Mn6Fe7 [C2/m] by r2SCAN meta-GGA => density 7.38 g/cm^3, E_compound − E_competing phases 100 meV per atom, atomisation energy per atom 3.90 eV atom⁻¹, electronic DOS g(E_F) 0.66 per eV per atom